Calculated properties

K3SrPu2O9 (space group Cm)
functional: DFT (r2SCAN)
electron density-of-states effective mass: 3.7 m0
conduction-band effective DOS at 300 K: 1.8e+20 cm⁻³
energy of the next same-spin conduction band above the lowest conduction band: 0.21 eV
energy of the opposite-spin conduction band minimum above the CBM: 0.17 eV
mh: 16 m0
hole DOS mass mdh: 10 m0

intermetallic ScPt₂In₇ (space group I4/mmm, #139), (105) slab
functional: DFT (r2SCAN)
surface energy: 0.9 J/m²